Simulation summary

Gd2S3O12 (R-3c) / r2SCAN meta-GGA / formation energy relative to the convex hull: 12 meV per atom / cohesive energy per atom: 5.28 eV atom⁻¹ / ρ: 3.32 g/cm^3; vs observed: Gd2S3O12 (phase not stated): density 4.14 g/cm³ (288 to 298 K)
CdScCsCl6 (P312) / r2SCAN meta-GGA / cell volume per atom: 34 Å³ per atom
Rh6SrGe3Si (P-6m2) / r2SCAN meta-GGA / 4d-projected local density of states at the Fermi level per eV per strontium atom: 0.20 / 4d-projected local density of states at the Fermi level per eV per rhodium atom: 0.54 / 4s-projected local density of states at the Fermi level per eV per germanium atom: 0.039 / 4p-projected local density of states at the Fermi level per eV per germanium atom: 0.15 / 3p-projected local density of states at the Fermi level per eV per silicon atom: 0.11
VTaHfO6 (P42nm), evaluated at temperature T = 600 K / r2SCAN+U / κ_ph: 4.4 W/(m·K) / lattice thermal conductivity without isotope scattering: 4.4 W/(m·K) / lattice thermal conductivity at a crystallite size of 100 nm: 3.5 W/(m·K) / thermal diffusivity due to phonons: 1.3 mm²/s / isochoric heat capacity Cv: 3.30 MJ/(m³ K) / heat-capacity-weighted anharmonic phonon linewidth as a percentage of frequency: 4.7
Pu3InTl2O12 (C2) / r2SCAN meta-GGA / electron DOS effective mass: 1.6 m_e / effective conduction band density of states (300 K): 5e+19 per cm³ / energy offset of the next same-spin conduction band: 0.03 eV / energy of the opposite-spin conduction band minimum above the CBM: 0.46 eV / valence-band hole effective mass: 6.3 m_e / hole DOS effective mass: 5.3 m_e
TlCr3O8 (C2/m) / r2SCAN+U / net magnetization: 0.0 μB/atom
ZrLi2Cs2Te4 (C222) / r2SCAN+rVV10 shifted to the HSE06 gap / static index of refraction (electronic only): 2.26 / optical dielectric constant: 5.13 / RI at 589 nm: 2.48 / static electronic birefringence: 0.010 / birefringence at a wavelength of 589 nm: 0.034 / direct absorption onset at α = 1 μm⁻¹: 2.77 eV
HgAtF (P-1) / r2SCAN+rVV10 / formation energy relative to the convex hull: 21 meV per atom / ρ: 8.16 g/cm^3 / ΔH_f (incl. SOC): -0.883 eV atom⁻¹